Computed values

When N2S5O7 (P1) is calculated with r²SCAN+D4, the formation energy is -0.6 eV per atom.
We ran PBEsol, at 300 K with vibrations on U4ZrC3 (R-3m) and found that its volume at 300 K with vibrations by PBEsol is 14.91 Å³ per atom.
We ran r²SCAN+rVV10 on In4Sn (R-3m) and found that its width of the hyperbolic range of photon energy is 0.00 eV, its chroma C* is 0.00, its lightness L* is 97, its redness a* is 0.00, its yellowness b* is 0.00 and its least plasma energy over polarisations is 8.92 eV.
When CsPd5CdS2 (P4/mmm) is calculated with DFT (PBEsol), the volume is 19 Å³ per atom.